{"formula": "perovskite MoCaO3", "xc": "r2SCAN+U", "Ca rms displacement from equilibrium along a, ⟨u_a²⟩^(1/2), at 298 K [Å]": 0.077, "r.m.s. amplitude of vibration of calcium parallel to the b axis at 298 K [Å]": 0.088, "rms displacement of Ca along c at 298 K [Å]": 0.082, "Mo rms displacement from equilibrium along a, ⟨u_a²⟩^(1/2), at 298 K [Å]": 0.051, "r.m.s. amplitude of vibration of molybdenum parallel to the b axis at 298 K [Å]": 0.055, "rms displacement of Mo along c at 298 K [Å]": 0.054}
{"formula": "Cu2Al2Se3S", "sg": "C2", "xc": "r2SCAN", "Cu rms displacement from equilibrium along a, ⟨u_a²⟩^(1/2), at 298 K [Å]": 0.129, "r.m.s. amplitude of vibration of copper parallel to the b axis at 298 K [Å]": 0.127, "rms displacement of Cu along c at 298 K [Å]": 0.130, "Al rms displacement from equilibrium along a, ⟨u_a²⟩^(1/2), at 298 K [Å]": 0.094, "r.m.s. amplitude of vibration of aluminum parallel to the b axis at 298 K [Å]": 0.098, "rms displacement of Al along c at 298 K [Å]": 0.096}
{"formula": "Nb2CoS6", "sg": "P-1", "xc": "r2SCAN+rVV10", "Co rms displacement from equilibrium along a, ⟨u_a²⟩^(1/2), at 298 K [Å]": 0.103, "r.m.s. amplitude of vibration of cobalt parallel to the b axis at 298 K [Å]": 0.131, "rms displacement of Co along c at 298 K [Å]": 0.077, "Nb rms displacement from equilibrium along a, ⟨u_a²⟩^(1/2), at 298 K [Å]": 0.096, "r.m.s. amplitude of vibration of niobium parallel to the b axis at 298 K [Å]": 0.073, "rms displacement of Nb along c at 298 K [Å]": 0.072}
{"formula": "Bi2Sr2O5", "sg": "P2_1/m", "xc": "r2SCAN", "O rms displacement from equilibrium along a, ⟨u_a²⟩^(1/2), at 298 K [Å]": 0.118, "r.m.s. amplitude of vibration of oxygen parallel to the b axis at 298 K [Å]": 0.112, "rms displacement of O along c at 298 K [Å]": 0.110}